Computed values

Q: What does r²SCAN give for Al3Ga4InLa2 in P-4m2 (remark: metallic, and in good metals electrons carry most of the heat)?
A: The bulk over shear modulus is 2.73, the longitudinal sound speed is 4.21 km/s, the transverse sound speed is 2.09 km/s, the mean sound speed is 2.35 km/s, the Debye temperature is 251 K and the minimum lattice thermal conductivity is 0.60 W/(m K).

Q: What does r2SCAN+rVV10 give for C8H6BrNS2 in P21?
A: The bulk over shear modulus is 2.62, the longitudinal sound speed is 3.11 km/s, the transverse sound speed is 1.57 km/s, the mean sound speed is 1.76 km/s, the Debye temperature is 228 K and the minimum lattice thermal conductivity is 0.66 W/(m K).

Task: estimate the r²SCAN result for CsLiSO3·2H2O in Cm.
Answer: bulk over shear modulus 2.67, longitudinal sound speed 3.78 km/s, transverse sound speed 1.89 km/s, mean sound speed 2.12 km/s, Debye temperature 271 K and minimum lattice thermal conductivity 0.77 W/(m K)

Task: estimate the r²SCAN result for VNbHf2Ge2 in Immm (remark: metallic, and in good metals electrons carry most of the heat).
Answer: bulk over shear modulus 1.93, longitudinal sound speed 5.15 km/s, transverse sound speed 2.85 km/s, mean sound speed 3.18 km/s, Debye temperature 366 K and minimum lattice thermal conductivity 0.90 W/(m K)

Q: What does r²SCAN give for K3Al2P3O12 in Pna2_1?
A: The bulk over shear modulus is 1.58, the longitudinal sound speed is 5.09 km/s, the transverse sound speed is 2.98 km/s, the mean sound speed is 3.31 km/s, the Debye temperature is 395 K and the minimum lattice thermal conductivity is 0.99 W/(m K).

Q: What does r2SCAN+U give for iron cobaltite in Imma?
A: The bulk over shear modulus is 2.50, the longitudinal sound speed is 7.16 km/s, the transverse sound speed is 3.66 km/s, the mean sound speed is 4.10 km/s, the Debye temperature is 564 K and the minimum lattice thermal conductivity is 1.7 W/(m K).

Q: What does r2SCAN+rVV10 give for B1 holmium monotelluride (remark: metallic, and in good metals electrons carry most of the heat)?
A: The bulk over shear modulus is 2.81, the longitudinal sound speed is 3.54 km/s, the transverse sound speed is 1.74 km/s, the mean sound speed is 1.95 km/s, the Debye temperature is 191 K and the minimum lattice thermal conductivity is 0.42 W/(m K).

Q: What does r2SCAN+rVV10 give for BiGe4Te5 in Immm (remark: metallic, and in good metals electrons carry most of the heat)?
A: The bulk over shear modulus is 3.44, the longitudinal sound speed is 3.23 km/s, the transverse sound speed is 1.48 km/s, the mean sound speed is 1.67 km/s, the Debye temperature is 164 K and the minimum lattice thermal conductivity is 0.38 W/(m K).

Task: estimate the r²SCAN result for AlAg4Mg2Ca in R-3m (remark: metallic, and in good metals electrons carry most of the heat).
Answer: bulk over shear modulus 2.26, longitudinal sound speed 3.78 km/s, transverse sound speed 2.00 km/s, mean sound speed 2.23 km/s, Debye temperature 245 K and minimum lattice thermal conductivity 0.59 W/(m K)

Task: estimate the r²SCAN result for Ga4IrRh2Sr in R-3m (remark: metallic, and in good metals electrons carry most of the heat).
Answer: bulk over shear modulus 1.81, longitudinal sound speed 4.42 km/s, transverse sound speed 2.49 km/s, mean sound speed 2.77 km/s, Debye temperature 316 K and minimum lattice thermal conductivity 0.77 W/(m K)

Task: estimate the r2SCAN+rVV10 result for AgInSnSe4 in Imma.
Answer: bulk over shear modulus 3.54, longitudinal sound speed 3.77 km/s, transverse sound speed 1.71 km/s, mean sound speed 1.92 km/s, Debye temperature 194 K and minimum lattice thermal conductivity 0.46 W/(m K)

Q: What does r²SCAN give for Au4PdY5 in P4/mmm (remark: metallic, and in good metals electrons carry most of the heat)?
A: The bulk over shear modulus is 2.87, the longitudinal sound speed is 3.78 km/s, the transverse sound speed is 1.84 km/s, the mean sound speed is 2.07 km/s, the Debye temperature is 218 K and the minimum lattice thermal conductivity is 0.52 W/(m K).

Q: What does r²SCAN give for Cu3Pt4B3 in I-43d (remark: metallic, and in good metals electrons carry most of the heat)?
A: The bulk over shear modulus is 5.06, the longitudinal sound speed is 4.46 km/s, the transverse sound speed is 1.77 km/s, the mean sound speed is 2.00 km/s, the Debye temperature is 262 K and the minimum lattice thermal conductivity is 0.86 W/(m K).

Task: estimate the r2SCAN+U+rVV10 result for saltonseaite (K3NaMnCl6) in R-3c.
Answer: bulk over shear modulus 1.69, longitudinal sound speed 4.19 km/s, transverse sound speed 2.41 km/s, mean sound speed 2.67 km/s, Debye temperature 270 K and minimum lattice thermal conductivity 0.57 W/(m K)

Task: estimate the r²SCAN result for Y2CuAgGa2 in P3m1 (remark: metallic, and in good metals electrons carry most of the heat).
Answer: bulk over shear modulus 1.75, longitudinal sound speed 4.70 km/s, transverse sound speed 2.68 km/s, mean sound speed 2.97 km/s, Debye temperature 325 K and minimum lattice thermal conductivity 0.76 W/(m K)

Q: What does r2SCAN+rVV10 give for orthorhombic SiS2 in Ibam?
A: The bulk over shear modulus is 2.10, the longitudinal sound speed is 3.65 km/s, the transverse sound speed is 1.97 km/s, the mean sound speed is 2.20 km/s, the Debye temperature is 226 K and the minimum lattice thermal conductivity is 0.50 W/(m K).

Q: What does r²SCAN give for MnCoN2 in I-42d (remark: metallic, and in good metals electrons carry most of the heat)?
A: The bulk over shear modulus is 2.91, the longitudinal sound speed is 6.57 km/s, the transverse sound speed is 3.19 km/s, the mean sound speed is 3.59 km/s, the Debye temperature is 491 K and the minimum lattice thermal conductivity is 1.5 W/(m K).

Task: estimate the r²SCAN result for RhFeSrGe2 in I-4m2 (remark: metallic, and in good metals electrons carry most of the heat).
Answer: bulk over shear modulus 1.58, longitudinal sound speed 4.55 km/s, transverse sound speed 2.67 km/s, mean sound speed 2.96 km/s, Debye temperature 331 K and minimum lattice thermal conductivity 0.78 W/(m K)

Q: What does r2SCAN+U give for titanium(III) oxyfluoride in P2/m?
A: The bulk over shear modulus is 2.24, the longitudinal sound speed is 8.23 km/s, the transverse sound speed is 4.35 km/s, the mean sound speed is 4.87 km/s, the Debye temperature is 649 K and the minimum lattice thermal conductivity is 1.9 W/(m K).

Q: What does r²SCAN give for VAg2BaS4 in I222?
A: The bulk over shear modulus is 2.61, the longitudinal sound speed is 3.61 km/s, the transverse sound speed is 1.82 km/s, the mean sound speed is 2.04 km/s, the Debye temperature is 212 K and the minimum lattice thermal conductivity is 0.49 W/(m K).

Q: What does r²SCAN give for Th3P4 in I-43d?
A: The bulk over shear modulus is 1.84, the longitudinal sound speed is 4.78 km/s, the transverse sound speed is 2.69 km/s, the mean sound speed is 2.99 km/s, the Debye temperature is 311 K and the minimum lattice thermal conductivity is 0.69 W/(m K).

Task: estimate the r²SCAN result for SrSnF6 in P312.
Answer: bulk over shear modulus 2.28, longitudinal sound speed 3.25 km/s, transverse sound speed 1.71 km/s, mean sound speed 1.91 km/s, Debye temperature 221 K and minimum lattice thermal conductivity 0.56 W/(m K)

Task: estimate the r²SCAN result for MnYBaS4 in P-1.
Answer: bulk over shear modulus 1.98, longitudinal sound speed 4.13 km/s, transverse sound speed 2.27 km/s, mean sound speed 2.53 km/s, Debye temperature 260 K and minimum lattice thermal conductivity 0.57 W/(m K)

Task: estimate the r²SCAN result for GaRh4Ni4 in I4/mmm (remark: metallic, and in good metals electrons carry most of the heat).
Answer: bulk over shear modulus 2.25, longitudinal sound speed 5.63 km/s, transverse sound speed 2.97 km/s, mean sound speed 3.32 km/s, Debye temperature 427 K and minimum lattice thermal conductivity 1.2 W/(m K)